Calculated properties

GaAl2N3 (Cc), N-on-Al antisite, 4a (0.5, 0.08, 0.5), allowed μi giving the lowest defect ΔHf / r2SCAN with HSE06 band edges (remark: further charges may be stable) / formation energy with Fermi level in mid gap: 9.12 eV
Rb3LiU3S8 (R-3m) / r2SCAN+rVV10 / sizes of spin moments (with spin-orbit coupling, U): 1.78 μB / net spin moment (with spin-orbit coupling): 5.67 μB per formula unit
Lu4SnC2Bi (P-6m2) / HSE06 hybrid DFT / lowest optical phonon at the zone centre (negative if imaginary): 38.27 cm⁻¹
Nb2RhAu2 (Immm) / r2SCAN meta-GGA / computed band gap with spin-orbit coupling: 0.00 eV
Mg2Ta2Ir3 (R-3m), neutral Ta-on-Mg antisite, supercell size: 28 atoms / HISS / density of states within about 0.4 eV of the Fermi level: 0.180 states/eV per atom
Cs2PuI5Cl (I4mm) / r2SCAN+rVV10 / electron density of states mass: 6.0 m_e / effective density of conduction states at 300 K: 3.7e+20 per cm³ / distance to the next conduction band of its spin: 0.00 eV / distance to the conduction bottom of the other spin: 1.64 eV / hole mass: 1.3 m_e / hole density of states mass: 1.9 m_e
Li4ReO5 (P-1) / r2SCAN meta-GGA / magnetic moment: 0.10 μB/atom
La3BiSn4O14 (R-3m) / HSE06 hybrid DFT / electronic permittivity: 4.26 / refractive index: 2.06 / birefringence: 0.019 / reflectance below the gap: 0.121 / electronic polarisability: 38.1 Å³ per formula unit
CdCr4Se8 (F-43m) / r2SCAN meta-GGA / field gradient Vzz (Cd): 0.00 ×10²¹ V/m² / field gradient Vzz (Cr): 0.37 ×10²¹ V/m² / field gradient's asymmetry (Cr): 0.00 / quadrupole coupling size (Cr): 1.33 MHz / highest NQR line (Cr): 0.663 MHz
BaMgC4 (Cmmm) / DFT-LDA / computed smallest direct gap: 2.287 eV
CrCo2PdN (P4/mmm) / PBEsol+DMFT / largest lasting moment of a d shell in the paramagnet: 3.053 μB / largest instantaneous moment of a d shell: 3.413 μB
Al4(P2S6)3 (C2), As-for-S substitution, 4c site (0.08, 0.18, 0.23), most favorable growth conditions for this defect / r2SCAN+rVV10 with HSE06 band edges / formation energy with Fermi level in mid gap: 1.31 eV
perrierite-type Sr4Ti5Si4O22 (C2/m), positive charge carriers (holes) / HSE06 + SOC (remark: The holes are so heavy that they may hop rather than move in bands, which the calculation assumes) / Seebeck coefficient at 900 K (doping 1e+18 per cm³): 766 μV/K / Seebeck coefficient at 900 K (doping 1e+19 per cm³): 568 μV/K / Seebeck coefficient at 900 K (doping 1e+20 per cm³): 369 μV/K / Seebeck coefficient at 900 K (doping 1e+21 per cm³): 173 μV/K
zinc-blende CdS (F-43m) / AMSET without the carriers' screening of phonons (r2SCAN's bands fitted to HSE06's, with spin-orbit coupling) / mobility of holes at 600 K by AMSET: 7 cm²/(V s) / peak power factor with holes at 600 K by AMSET: 15.3 μW/(cm K²) / Seebeck coefficient with 10¹⁹ holes per cm³ at 600 K by AMSET: 486 μV/K / peak figure of merit with holes at 600 K for an assumed lattice: 0.55 / mobility of holes at 600 K by AMSET along the second-best axis: 7 cm²/(V s) / rate at which polar phonons scatter holes in the pure crystal at 600 K: 251.3 per ps
Be2CdSe3 (Cc) / rSCAN / hole mass (harmonic mean over directions): 0.451 m_e
In4PS3 (I4/mmm) / r2SCAN with the coupling to phonons / Sommerfeld coefficient γ in r2SCAN, with any correction for spin-orbit coupling: 12.73 mJ/(mol K²)